DFT results

Within r2SCAN, orthorhombic SeO2 (Ama2) is found to have a total magnetic moment of 0.00 μB per formula unit.
hexagonal Nb4As3N (P63/mmc) was studied in r2SCAN, where its net moment equals 0.00 μB/formula unit.
Within r2SCAN, monoclinic SrFe2Ge2 (C2/m) is found to have a net moment of 0.00 μB/formula unit.
Within r2SCAN, rhombohedral CoGaAl (R3m) is found to have a net magnetic moment of 0.53 μB per formula unit.
cubic CaMgAg2 (Fm-3m) was studied in PBEsol, where its magnetic moment equals 0.00 μB/formula unit.
tetragonal LaMnRuSi2 (I-4m2) was studied in r2SCAN, where its net magnetisation equals 2.71 μB per formula unit.
triclinic Ru2AgGe (P-1) was studied in r2SCAN, where its total spin moment equals 0.00 μB/formula unit.
orthorhombic Mn5GeSi2 (Cmcm) was studied in r²SCAN+rVV10, where its magnetic moment equals 14.2 μB per formula unit.
monoclinic CsCr5Te8 (C2/m) was studied in r²SCAN+rVV10, where its net magnetisation equals 15.00 μB per formula unit.
orthorhombic Ni3Fe (Pmmn) was studied in r2SCAN, where its magnetic moment equals 5.08 μB/formula unit.
X1-Sm2SiO5 was studied in r2SCAN (remark: 4f moments left out), where its magnetic moment equals 0.00 μB/formula unit.
trigonal CuPtTe (P-3m1) was studied in r²SCAN+D4, where its total spin moment equals 0.00 μB per formula unit.
Within r2SCAN, rhombohedral SrCaSn6 (R-3m) is found to have a magnetic moment of 0.00 μB per formula unit.
Sc5Ta3B4C6 (P3m1) was studied in r2SCAN (remark: the magnetic order is undecided), where its magnetic moment per formula unit equals 0.4 μB.
orthorhombic CuBS2 (Pna21) was studied in r2SCAN, where its total magnetic moment equals 0.00 μB/formula unit.
Within TM, VGa12 (Im-3) (remark: another spin order may be lower) is found to have a total magnetic moment per formula unit of 0.76 μB.